Simulation summary

Zn5Pr (P6/mmm, #191) by r²SCAN → wavelength of the dip in R(λ) 510 nm, reflectivity at the dip 54 %
Sn3Pt2RuLa3 (P-62m, #189) by r²SCAN → wavelength of the dip in R(λ) 420 nm, reflectivity at the dip 44 %
Ag8Ca19N7 (Fm-3m, #225) by r²SCAN → wavelength of the dip in R(λ) 460 nm, reflectivity at the dip 32 %
Zn2Rh4Y2B (I4/mmm, #139) by r²SCAN → wavelength of the dip in R(λ) 550 nm, reflectivity at the dip 50 %
SnIr2Y2 (Immm, #71) by r²SCAN → wavelength of the dip in R(λ) 550 nm, reflectivity at the dip 41 %
Pd2Sr3Ba2 (C2/m, #12) by r²SCAN → wavelength of the dip in R(λ) 440 nm, reflectivity at the dip 38 %
Cu3Pd2Ti2 (C2/m, #12) by r²SCAN → wavelength of the dip in R(λ) 580 nm, reflectivity at the dip 50 %
Ga2NiPr (Cmmm, #65) by r²SCAN → wavelength of the dip in R(λ) 420 nm, reflectivity at the dip 36 %
ZnPdBaSb2 (P4/nmm, #129) by r2SCAN+rVV10 → wavelength of the dip in R(λ) 550 nm, reflectivity at the dip 38 %
CuAgZn6 (P-6m2) by r²SCAN → wavelength of the dip in R(λ) 690 nm, reflectivity at the dip 41 %
Pd2RhSc4 (Cmmm, #65) by r²SCAN → wavelength of the dip in R(λ) 430 nm, reflectivity at the dip 32 %
Sn2Hf6As (P-62m, #189) by r²SCAN → wavelength of the dip in R(λ) 400 nm, reflectivity at the dip 40 %
ZrY2As3 (I4/mmm, #139) by r²SCAN → wavelength of the dip in R(λ) 720 nm, reflectivity at the dip 32 %
SrLa2Zn3 (P4/mmm) by r²SCAN → wavelength of the dip in R(λ) 620 nm, reflectivity at the dip 59 %
V6NiPd (Pm-3) by r²SCAN → wavelength of the dip in R(λ) 390 nm, reflectivity at the dip 55 %
Ga2ZnAuSr (I-4m2, #119) by r²SCAN → wavelength of the dip in R(λ) 390 nm, reflectivity at the dip 46 %
Ga5Ag4Mg2 (Immm, #71) by r²SCAN → wavelength of the dip in R(λ) 720 nm, reflectivity at the dip 71 %
ZnRhCaGe2 (I-4m2, #119) by r²SCAN → wavelength of the dip in R(λ) 620 nm, reflectivity at the dip 35 %
ZrTeS (R3m) by r2SCAN+rVV10 → wavelength of the dip in R(λ) 430 nm, reflectivity at the dip 25 %
Rh5TiHf4 (P4/mmm, #123) by r²SCAN → wavelength of the dip in R(λ) 510 nm, reflectivity at the dip 32 %
Al3Pd3Y2Ca (Amm2, #38) by r²SCAN → wavelength of the dip in R(λ) 460 nm, reflectivity at the dip 42 %
Sr3P (R-3m, #166) by r2SCAN+rVV10 → wavelength of the dip in R(λ) 440 nm, reflectivity at the dip 18 %
Ag3F4 (I4/mmm) by r²SCAN → wavelength of the dip in R(λ) 620 nm, reflectivity at the dip 0.0 %
Zn4Au3Mn (I4/mmm, #139) by r²SCAN → wavelength of the dip in R(λ) 600 nm, reflectivity at the dip 56 %